formula  space group  theory  effective mass of holes in the b direction [m₀]
Rb$_{2}$BiNpS$_{4}$  P2/m, no. 10  r²SCAN+rVV10  4.3